DFT results

With hybrid DFT (HSE06), we obtain for BeBrCl (Ima2) a calculated band-gap energy of 7.04 eV.